Compound; Space group; Theory; Result
Mn₂As₂Se₅; P6₃/mmc; r2SCAN+rVV10; unit-cell volume (Z = 2) 388.8 Å³
MoRh₂Al; P4/mmm; LDA; "cell volume V 53.70 Å³; number of atoms in the cell 4"